Simulation summary

[PBE-D3] Cu at the B site of silica chabazite containing 3 Ge: energy released on binding N2 = 75.1 kJ/mol, energy released on binding CO2 = 38.5 kJ/mol, ρ_calc = 1.93 g/cc, pore limiting diameter = 3.1 Å